## In2B2AsSb3 (P-4m2)
PET-OMAD-S (machine-learned potential) results
lowest q = 0 optical phonon frequency ν_opt (minus sign if imaginary): 34.11 cm-1